At the r2SCAN+rVV10 level, thallium iron sulfide (TlFe₄S₄) [No. 139] shows a cell volume (Z = 2) of 332.3 Å³. According to DFT (r2SCAN), BaSrTh2Sc4Pt2Ge2N2 [P4/nmm] has a volume of the unit cell (28 atoms) of 619.1 Å³. At the r2SCAN+rVV10 level, Ca₃Sc₂Bi₄ intermetallic [No. 12] shows a cell volume V (Z = 2) of 550.3 Å³. According to DFT-PBEsol, Tl₃VSe₂S₂ [No. 42] has a unit cell volume (Z = 4) of 858.6 Å³ and a volume per atom of 26.83 Å³. According to DFT-PBE, rubidium strontium indium phosphide (RbSrInP₂) [No. 115] has a volume of the unit cell of 187.8 Å³ and a number of formula units Z of 1. According to PET-OMat-S (machine-learned potential), indium gallium aluminum antimonide (InGa₃Al₂Sb₆) [No. 156] has a unit cell volume of 374.2 Å³, a number of formula units Z of 1 and a volume per atom of 31.18 Å³. At the AM05 level, CuAlTe₂ (copper aluminium ditelluride) [No. 160] shows a volume of the unit cell (hexagonal axes) of 333.0 Å³ and a number of formula units Z of 3. At the MACE-MPA-0 (machine-learned potential) level, yttrium tantalum niobium oxide (Y₂TaNbO₈) [No. 71] shows a cell volume V (24 atoms) of 328.2 Å³ and a volume per atom of 13.67 Å³. At the HISS level, BeHgGeSe₄ [No. 82] shows a cell volume of 333.9 Å³ and a number of atoms in the cell of 14. At the SevenNet-l3i5 (machine-learned potential) level, ZrCo₅ intermetallic [No. 216] shows a unit cell volume of 306.3 Å³ and a number of atoms in the cell of 24. At the DFT-PBEsol level, aluminum indium phosphide (AlIn₃P₄) [No. 215] shows a unit cell volume of 191.7 Å³ and a number of formula units Z of 1. According to DFT (r2SCAN), HfMo₂Mn intermetallic [No. 225] has a unit cell volume of 257.4 Å³, a number of formula units Z of 4 and a volume per atom of 16.09 Å³. According to DFT (r2SCAN), hafnium titanium molybdenum nitride (HfTi₂Mo₃N₆) [No. 156] has a unit cell volume of 122.6 Å³ and a number of formula units Z of 1. At the DFT-PBE level, LiBiGe₂O₆ [No. 123] shows a volume of the unit cell (Z = 1) of 109.3 Å³. At the DFT-PBEsol level, mercury zinc telluride (HgZnTe₂) [No. 33] shows a conventional cell volume of 495.2 Å³ and a number of formula units Z of 4. According to vdW-DF-C09, tin molybdenum oxide (SnMoO₅) [No. 11] has a cell volume V of 172.5 Å³ and a number of formula units Z of 2. According to DFT (r2SCAN), LiZnBO₃ [No. 2] has a cell volume V of 118.5 Å³, a number of atoms in the cell of 12 and a volume per atom of 9.873 Å³. According to PBE+D3(BJ), In₆Se₃Te₂S [No. 8] has a unit cell volume of 741.4 Å³ and a number of formula units Z of 2. According to DFT-PBE, Li2HfO3 [C2/c] has a unit cell volume (Z = 4) of 246.0 Å³. At the r2SCAN+U level, delafossite silver cobaltite [No. 166] shows a cell volume V (hexagonal axes) of 130.9 Å³ and a number of atoms in the cell of 12. According to GFN1-xTB (tight binding), In₄As₃P [No. 215] has a unit-cell volume of 221.4 Å³ and a number of atoms in the cell of 8. At the DFT (r2SCAN) level, Sr₃YIr₈ intermetallic [No. 160] shows a cell volume V (hexagonal axes) of 673.6 Å³, a number of formula units Z of 3 and a volume per atom of 18.71 Å³. At the PBE0 level, Zr₁₅SbO₃₂ [No. 1] shows a unit cell volume (48 atoms) of 565.0 Å³ and a volume per atom of 11.77 Å³. At the DFT-PBEsol level, Cs₂K₂Cd₄As₃P [No. 8] shows a volume of the conventional unit cell of 744.2 Å³, a number of formula units Z of 2 and a volume per atom of 31.01 Å³. At the revTPSS level, YInCO [P63mc] shows a volume of the conventional unit cell (8 atoms) of 125.8 Å³ and a volume per atom of 15.73 Å³. According to DFT-PBEsol, sodium lithium beryllium phosphide (NaLiBe₂P₂) [No. 164] has a cell volume V (6 atoms) of 91.65 Å³. At the PET-OMAD-S (machine-learned potential) level, GaAl₂NAs₂ [No. 119] shows a volume of the unit cell (12 atoms) of 212.2 Å³. At the DFT-PBEsol level, Pd₃Ag intermetallic [No. 139] shows a cell volume V of 120.2 Å³ and a number of formula units Z of 2. According to r2SCAN+rVV10, RbAg₃GeS₄ [No. 11] has a cell volume V of 441.7 Å³ and a number of atoms in the cell of 18. According to hybrid DFT (HSE06), LiSrAs [P4/nmm] has a cell volume of 139.8 Å³ and a number of atoms in the cell of 6. According to PET-OMAD-S (machine-learned potential), ZrSb₂ (zirconium diantimonide) [No. 129] has a volume of the unit cell of 142.7 Å³, a number of atoms in the cell of 6 and a volume per atom of 23.78 Å³. According to r2SCAN+D3, LaV₂Al₂₀ intermetallic [No. 227] has a unit cell volume (Z = 8) of 2988 Å³.